Simulation summary

HSE06 gives monoclinic ZnSb2F8 (C2/m, monoclinic) a complexity factor of the electrons in HSE06 of 3.2, an electron mass in HSE06, in the lightest direction of 0.735 mₑ, an electron mass in HSE06, in the heaviest direction of 3.86 mₑ, a least vertical distance from the electrons' band to the next, near its edge, in HSE06 of 0.17 eV, an assured complexity factor of the electrons in HSE06 of 2.9 and an assured density-of-states mass of the electrons in HSE06 of 2.46 mₑ.